Simulation summary

[OFR2] orthorhombic NTi2Zr (space group Cmmm): volume of the unit cell (Z = 2) = 119.4 Å³, volume per atom = 14.93 Å³
[PBEsol] monoclinic BrClH4MgO2 (space group Cm): volume of the unit cell = 262.4 Å³, number of atoms in the cell = 18, volume per atom = 14.58 Å³
[r²SCAN] rhombohedral B4C2LaPa (space group R-3m): volume of the unit cell (hexagonal axes, Z = 9) = 871.2 Å³
[r²SCAN] Al4BSb5 (space group I-4m2): volume of the unit cell = 543.8 Å³, number of formula units Z = 2
[r²SCAN] tetragonal Fe4Ge7Zr4 (space group I4/mmm): volume of the unit cell = 942.6 Å³, number of atoms in the cell = 60, volume per atom = 15.71 Å³
[PBEsol] trigonal AlC2MoTi2 (space group P3m1): volume of the unit cell (Z = 2) = 146.8 Å³
[r²SCAN] orthorhombic B4Ta2Ti (space group Immm): volume of the unit cell = 141.3 Å³, number of formula units Z = 2, volume per atom = 10.09 Å³
[r²SCAN] monoclinic CuIrNi40Te32 (space group Pm): volume of the unit cell (Z = 1) = 1393 Å³
[PBEsol] rhombohedral As2Bi3Ga2In3 (space group R3m): volume of the unit cell (hexagonal axes, Z = 3) = 943.0 Å³
[r2SCAN+rVV10] La5RhTe4 (space group P4/nmm): volume of the unit cell = 652.0 Å³, number of atoms in the cell = 20
[r²SCAN] triclinic Cu2O4Zr (space group P-1): volume of the unit cell = 307.2 Å³, number of formula units Z = 4, volume per atom = 10.97 Å³
[r2SCAN+D3(BJ)] tetragonal Ba3S6Y2 (space group I4/mmm): volume of the unit cell (22 atoms) = 660.7 Å³, volume per atom = 30.03 Å³
[r2SCAN+U] NaYNiRuO6 (space group P21): volume of the unit cell = 220.8 Å³, number of formula units Z = 2
[r2SCAN+D3(BJ)] trigonal AlClS (space group P3m1): volume of the unit cell = 69.14 Å³, number of atoms in the cell = 3
[GAM] SrAgZnGa2 (space group I-4m2): volume of the unit cell = 231.2 Å³, number of formula units Z = 2
[r²SCAN] tetragonal GeP: volume of the unit cell = 71.52 Å³, number of formula units Z = 2, volume per atom = 17.88 Å³
[r²SCAN] monoclinic N4P2Sr (space group C2): volume of the unit cell = 345.2 Å³, number of atoms in the cell = 28
[vdW-DF-cx] monoclinic NiPtTe4 (space group P2/m): volume of the unit cell = 139.9 Å³, number of atoms in the cell = 6
[PET-OMat-S (machine-learned potential)] monoclinic As2Ge2STe4 (space group Cm): volume of the unit cell (Z = 2) = 509.3 Å³, volume per atom = 28.29 Å³
[PBEsol] cubic Mo2TiV (space group F-43m): volume of the unit cell (16 atoms) = 235.8 Å³
[HSE06+D3] trigonal C12GeSi11 (space group P31m): volume of the unit cell (Z = 2) = 488.6 Å³
[PBEsol] tetragonal Co4Ga6NiPt (space group I4/mmm): volume of the unit cell = 290.4 Å³, number of formula units Z = 2, volume per atom = 12.10 Å³
[PBE] tetragonal HfNbO8Sn2 (space group P-4m2): volume of the unit cell = 139.6 Å³, number of formula units Z = 1
[r²SCAN] triclinic AlCu2GaS2Se2 (space group P1): volume of the unit cell = 160.2 Å³, number of formula units Z = 1
[MACE-MPA-0 (machine-learned potential)] LiAuSn (space group P63/mmc): volume of the unit cell = 117.8 Å³, number of formula units Z = 2
[SevenNet-l3i5 (machine-learned potential)] tetragonal Ag4LuO8Y (space group I-4): volume of the unit cell (28 atoms) = 359.0 Å³
[PET-MAD-S 1.6 (machine-learned potential)] Ga2AlSb3 (space group P3m1): volume of the unit cell (12 atoms) = 349.5 Å³
[r²SCAN] tetragonal CdGeTe4Tl2 (space group I-42m): volume of the unit cell (Z = 2) = 526.7 Å³
[r2SCAN0] tetragonal BN3Sr3 (space group P4/mmm): volume of the unit cell (Z = 1) = 121.9 Å³, volume per atom = 17.41 Å³
[HSE06] orthorhombic Ca2CuNi2 (space group Immm): volume of the unit cell (Z = 2) = 186.7 Å³, volume per atom = 18.67 Å³
[r²SCAN] cubic BeNiV6 (space group Pm-3): volume of the unit cell (8 atoms) = 98.24 Å³, volume per atom = 12.28 Å³
[PBEsol] orthorhombic NaO6RbTa2 (space group Pmm2): volume of the unit cell = 126.7 Å³, number of formula units Z = 1, volume per atom = 12.67 Å³